Simulation summary

crystal, symmetry, case, observed, functional, remark, result
selenium hexafluoride, #229, under 6 GPa pressure, -, PET-OMat-S+D3(BJ) (machine-learned potential), -, c11 150.6 GPa; c12 14.26 GPa; c44 -2.82 GPa
β-HfBaP2O8, -, -, -, MACE-MPA-0 (machine-learned potential), -, c11 120.9 GPa; c12 108.2 GPa; c13 27.69 GPa; c33 67.97 GPa; c44 1.90 GPa
Cd2NH, #166, -, -, PET-OMAD-S (machine-learned potential), -, c11 136.9 GPa; c12 85.23 GPa; c13 45.80 GPa; c33 103.3 GPa; c44 6.46 GPa
TaCu3, Fm-3m, -, -, EAM (force field), -, c11 242.4 GPa; c12 20.66 GPa; c13 101.3 GPa; c33 110.4 GPa; c44 43.03 GPa
CdSnBi2, Fm-3m, -, -, PET-MAD-S 1.6 (machine-learned potential), -, c11 32.13 GPa; c12 57.77 GPa; c44 7.57 GPa
LiICl2, #194, -, -, GAM, doubtful: the cell is unstable against strain in DFT, c11 19.31 GPa; c12 14.73 GPa; c13 11.63 GPa; c33 79.69 GPa; c44 -2.53 GPa
Sn2CuAuNi8, #156, -, -, MACE-MPA-0 (machine-learned potential), -, c11 250.6 GPa; c12 137.3 GPa; c13 100.6 GPa; c33 271.6 GPa; c44 20.32 GPa
PtNb, #221, -, -, MACE-MPA-0 (machine-learned potential), doubtful: the cell is unstable against strain in DFT, c11 123.0 GPa; c12 208.7 GPa; c44 63.90 GPa
HgNa2Cs2Sb2, #166, -, -, BLYP+D3(BJ), -, c11 18.59 GPa; c12 6.90 GPa; c13 8.46 GPa; c33 27.73 GPa; c44 -6.31 GPa
Pd2TiZr, #123, -, -, SevenNet-0 (machine-learned potential), -, c11 137.3 GPa; c12 155.8 GPa; c13 137.8 GPa; c33 152.2 GPa; c44 20.62 GPa
orthorhombic potassium cyanide, #59, -, -, revTPSS, "in the model cell's axes, which needn't be the real crystal's", c11 24.8 GPa; c12 3.9 GPa; c13 15.7 GPa; c33 35.6 GPa; c44 1.8 GPa; c66 4.6 GPa
Ga2FeSi, #194, -, -, hybrid DFT (HSE06), doubtful: the cell is unstable against strain in DFT, c11 172.4 GPa; c12 268.2 GPa; c13 65.83 GPa; c33 258.5 GPa; c44 24.33 GPa
body-centered tetragonal indium, -, -, "C11 45.1 GPa (bct, single crystal, 300 K), C12 39.5 GPa (single crystal, 293 K), C13 40.5 GPa (single crystal, 293 K), C33 44.9 GPa (tetragonal, single crystal), C44 6.55 GPa (single crystal, 293 K), C66 12.2 GPa (single crystal, 293 K)", hybrid DFT (HSE06), from a calculation that gave no moduli, c11 48.3 GPa; c12 31.4 GPa; c13 41.0 GPa; c33 40.4 GPa; c44 5.9 GPa; c66 2.9 GPa